Simulation summary

B1 silicon carbide | PBE+D3 | unit-cell volume 65.88 Å³ | number of atoms in the cell 8